First-principles data

DFT-HSE06 gives Y4Hf3ZrP4 (space group C2/m) a volume of the unit cell (24 atoms) of 495.4 Å³. DFT-PBEsol gives Sr₃PbF₈ (space group C2/m) a unit cell volume of 390.0 Å³ and a number of formula units Z of 2. DFT-r2SCAN gives CaBa₃GeN₄ (space group P1) a unit-cell volume (Z = 2) of 378.4 Å³. DFT-r2SCAN gives MgCd3O4 (space group P-43m) a unit cell volume (8 atoms) of 120.4 Å³. optB88-vdW predicts that NbHf₂TiSe₈ (space group Cmm2) has a cell volume V of 600.8 Å³ and a number of atoms in the cell of 24. MACE-MPA-0 (machine-learned potential) gives Pd₂CaAs₂ (space group I4/mmm) a unit-cell volume (10 atoms) of 193.9 Å³. DFT-r2SCAN gives Ga₄Eu₃Ge₆ (space group C2/m) a cell volume V of 1135 Å³ and a number of formula units Z of 4. DFT-PBEsol gives IrScO₄ (space group P2₁/c) a volume of the unit cell (Z = 4) of 264.2 Å³ and a volume per atom of 11.01 Å³. DFT-r2SCAN gives AgCu₃Au₄Sc₄ (space group I4mm) a unit cell volume (24 atoms) of 410.1 Å³. DFT (LDA) gives NbTaCs₂O₆ (space group P4/mmm) a unit cell volume of 134.2 Å³ and a number of atoms in the cell of 10. DFT-PBEsol gives PbNi₂V (space group P2₁/m) a cell volume V of 117.0 Å³ and a number of formula units Z of 2. DFT-r2SCAN gives YScAu (space group Pnma) a volume of the unit cell (Z = 4) of 285.2 Å³. MACE-MPA-0 (machine-learned potential) gives H2HfTeO6 (space group R-3) a unit-cell volume (hexagonal axes) of 282.7 Å³ and a number of atoms in the cell of 30. PBEsol+D3 gives hexagonal La₂O₃ a unit cell volume (Z = 1) of 79.11 Å³. PET-OMat-S (machine-learned potential) predicts that K₄Na₂PBi (space group P6̄m2) has a volume of the unit cell (Z = 1) of 289.0 Å³. BLYP predicts that CaZrAs2 (space group R-3m) has a cell volume (hexagonal axes, Z = 3) of 291.6 Å³.